Computed values

r2SCAN meta-GGA predicts that Rb₃GdSi₂O₇ in P6₃/mmc has a conventional cell volume (26 atoms) of 429.3 Å³.
r2SCAN meta-GGA gives SrPdP in P6̄m2 a volume of the unit cell (Z = 1) of 66.15 Å³.
r²SCAN+rVV10 predicts that Cs2KYBr6 in Fm-3m has a conventional cell volume (40 atoms) of 1575 Å³.
r2SCAN meta-GGA predicts that Ta₄Ga₂C in P3̄m1 has a cell volume of 109.8 Å³ and a number of formula units Z of 1.
r²SCAN+rVV10 predicts that spinel Dy₂CdS₄ has a volume of the unit cell (56 atoms) of 1401 Å³ and a volume per atom of 25.02 Å³.
r²SCAN+U gives NiScO₃ in P2₁/c a cell volume of 192.0 Å³ and a number of formula units Z of 4.
r2SCAN meta-GGA predicts that Sc₂MnFe₃ in P6₃/mmc has a unit cell volume (Z = 2) of 179.4 Å³.
r²SCAN+rVV10 predicts that SrPd2SiAs in I4mm has a cell volume V of 187.7 Å³ and a number of atoms in the cell of 10.
PET-OMat-S (machine-learned potential) gives Pb₃SSeTe in I4mm a conventional cell volume (Z = 2) of 376.2 Å³.
DFT (PBEsol) predicts that ordered Cd₀.₅Zn₀.₅WO₃ in R3 has a unit cell volume (hexagonal axes) of 350.6 Å³, a number of atoms in the cell of 30 and a volume per atom of 11.69 Å³.
PBE0 predicts that OsO4 in C2/c has a volume of the unit cell (Z = 4) of 410.0 Å³.
DFT (PBEsol) gives PdGaIn₄ in P4/mmm a unit cell volume of 136.4 Å³ and a number of atoms in the cell of 6.
PBE+D3(BJ) gives AlB₃N₄ in Imm2 a conventional cell volume (Z = 2) of 157.5 Å³.
PET-OMat-S (machine-learned potential) gives Ag₂HgPbS₂Se₂ in Fmm2 a volume of the conventional unit cell of 895.8 Å³ and a number of formula units Z of 4.
r²SCAN+rVV10 predicts that CaMnF₆ in C2/m (remark: doubtful: it relaxed to a cell whose proportions differ from the given one's by over 8%) has a conventional cell volume (16 atoms) of 230.6 Å³ and a volume per atom of 14.41 Å³.
MACE-MPA-0 (machine-learned potential) predicts that KLaTi₂O₆ in Amm2 has a unit cell volume (20 atoms) of 245.5 Å³.
HSE06 hybrid DFT gives Mg₄TcN₅ in I4̄ a unit cell volume (Z = 2) of 258.2 Å³.
PET-OMat-S (machine-learned potential) predicts that MnP-type NiSi in Pnma has a unit-cell volume of 96.94 Å³ and a number of formula units Z of 4.
BEEF-vdW gives RuPtCuAl₃ in Amm2 a unit cell volume of 172.0 Å³ and a number of formula units Z of 2.
PET-MAD-S 1.6+D3(BJ) (machine-learned potential) gives AuScCl₄ in C2/m a unit cell volume (Z = 2) of 299.0 Å³ and a volume per atom of 24.91 Å³.
r²SCAN+rVV10 gives InGeF₆ in R3̄ a unit-cell volume (hexagonal axes) of 654.2 Å³ and a number of formula units Z of 6.
DFT (PBEsol) gives ZrWAlC in P6̄m2 a unit-cell volume of 118.0 Å³, a number of atoms in the cell of 8 and a volume per atom of 14.75 Å³.
EAM (force field) predicts that ZrNi2 in I4/mmm (remark: doubtful: it relaxed to a cell whose proportions differ from the given one's by over 8%) has a unit cell volume (Z = 2) of 82.59 Å³ and a volume per atom of 13.76 Å³.
r2SCAN meta-GGA predicts that ZrMnSi in Pnma has a unit cell volume of 194.9 Å³, a number of atoms in the cell of 12 and a volume per atom of 16.24 Å³.